DFT results

With r2SCAN+rVV10, we obtain for ML MoTe2 contacted by CoSi2(110) an energy per unit area to separate the interface into unrelaxed slabs of 0.872 J m⁻², a vertical distance between the monolayer and the surface of 2.62 angstrom, a contact work function of 5.09 eV and a vacuum level with the sheet relative to that without it of -0.928 eV. With r2SCAN+rVV10, we obtain for ML MoS2 contacted by Co(10-10) an energy per unit area to separate the interface into unrelaxed slabs of 1.38 J m⁻², a vertical distance between the monolayer and the surface of 1.94 angstrom, a contact work function of 4.82 eV and a vacuum level with the sheet relative to that without it of 0.0569 eV. With r2SCAN+rVV10, we obtain for ML SnS contacted by Pt(100) (remark: the sheet didn't stay whole) an energy per unit area to separate the interface into unrelaxed slabs of 2.44 J m⁻², a vertical distance between the monolayer and the surface of 2.14 angstrom, a contact work function of 5.81 eV and a vacuum level with the sheet relative to that without it of -1.67 eV. With r2SCAN+rVV10, we obtain for monolayer SnS on AuAl2(111) (remark: the sheet didn't stay whole) an energy per unit area to separate the interface into unrelaxed slabs of 1.213 J m⁻², a vertical distance between the monolayer and the surface of 2.417 angstrom and a contact work function of 4.445 eV. Calculations on monolayer MoSSe (Se side down) on TiC(100) with r2SCAN+rVV10 yield an energy per unit area to separate the interface into unrelaxed slabs of 0.446 J m⁻², a vertical distance between the monolayer and the surface of 3.209 angstrom, a contact work function of 4.682 eV and a vacuum level with the sheet relative to that without it of 0.633 eV.